Calculations on MgV2F12 [I-42d] with r2SCAN yield a computed gap between occupied and unoccupied bands at the sampled k-points (may overestimate the band gap, reported as 0 below 0.1 eV) of 3.09 eV.